Simulation summary

Formula  Space group  Method  Result
As$_{3}$La$_{2}$Ni$_{4}$Sn  No. 115  DFT-r2SCAN  unit cell volume (Z = 1) 177.6 Å³
Mn$_{5}$N$_{2}$Os  No. 65  DFT-r2SCAN  unit cell volume (16 atoms) 189.6 Å³
Ga$_{2}$GeSn$_{3}$Y$_{4}$  No. 8  DFT-PBEsol  unit cell volume 475.4 Å³; number of formula units Z 2; volume per atom 23.77 Å³
Cd$_{3}$Pb$_{2}$Se$_{4}$Te  No. 160  DFT-r2SCAN  unit cell volume (hexagonal axes) 1021 Å³; number of formula units Z 3; volume per atom 34.04 Å³
Be$_{2}$MgTe$_{3}$  No. 36  r²SCANh  unit cell volume (Z = 4) 619.7 Å³; volume per atom 25.82 Å³
GaAsO4  I-4  r²SCAN+rVV10  unit cell volume 187.3 Å³; number of atoms in the cell 12; volume per atom 15.61 Å³
B$_{2}$H$_{8}$Pb  No. 205  DFT-r2SCAN  unit cell volume (Z = 4) 408.8 Å³
PbPtS  No. 146  DFT-HSE06  unit cell volume (hexagonal axes, Z = 12) 726.5 Å³
Al$_{2}$CuRh  No. 123  DFT (LDA)  unit cell volume 50.84 Å³; number of atoms in the cell 4
Pd$_{3}$PtSi$_{4}$Zn$_{2}$  No. 5  PET-OMat-S (machine-learned potential)  unit cell volume 327.3 Å³; number of atoms in the cell 20; volume per atom 16.36 Å³
B$_{2}$Mo$_{5}$Si  No. 140  MACE-MPA-0 (machine-learned potential)  unit cell volume 402.6 Å³; number of atoms in the cell 32
B1 titanium carbide  -  DFT-r2SCAN  unit cell volume (Z = 4) 81.04 Å³; volume per atom 10.13 Å³
ordered Cs$_{0.2}$Rb$_{0.8}$Br  No. 12  r²SCAN+rVV10  unit cell volume 1834 Å³; number of atoms in the cell 40; volume per atom 45.86 Å³
ordered Cd$_{0.25}$Mg$_{0.5}$Hg$_{0.25}$S$_{0.25}$Te$_{0.75}$  No. 25  DFT-PBE  unit cell volume (8 atoms) 260.4 Å³; volume per atom 32.56 Å³
cubic barium zirconate  -  vdW-DF-cx  unit cell volume 74.01 Å³; number of formula units Z 1
Cs3BiCl6  Fm-3m  MACE-MPA-0+D3(BJ) (machine-learned potential)  unit cell volume (40 atoms) 1645 Å³